Crystal	Space group	Method	Result
S<sub>3</sub>ScSi	P-31m	r²SCAN	unit-cell volume 224.6 Å³; number of formula units Z 2
cubic perovskite NdCoO3	Pm-3m	SevenNet-0 (machine-learned potential)	unit-cell volume 55.02 Å³; number of formula units Z 1
β-tin Si	-	GFN1-xTB (tight binding)	unit-cell volume (4 atoms) 67.25 Å³
Al<sub>3</sub>Ga<sub>2</sub>PdZn<sub>3</sub>	P-62m	optB88-vdW	unit-cell volume (Z = 1) 152.3 Å³